First-principles data

Calculations on tetragonal NbRu(101) deposited on cubic BaO(100) with r²SCAN+rVV10 yield a minimum distance across the interface d$_{min}$ of 1.94 Å and an interfacial dipole shift of 3.61 eV.
With r²SCAN, we obtain for YCuIn (P-62m) a root-mean-square displacement of Y along one axis at 0 K of 0.040 Å, a root-mean-square displacement of Cu along one axis at 0 K of 0.047 Å and a root-mean-square displacement of In along one axis at 0 K of 0.039 Å.
With MACE-MPA-0 (machine-learned potential), we obtain for K2SrOsO6 (Fm-3m) a minimum optical phonon frequency ω$_{min}$ at the Γ point (imaginary modes negative) of -57.49 cm-1.
Calculations on W4Ge3Si5 (Cm) (+1.2% biaxial strain in the (010) plane) with r²SCAN yield a mean atomic volume of 14 A^3/atom.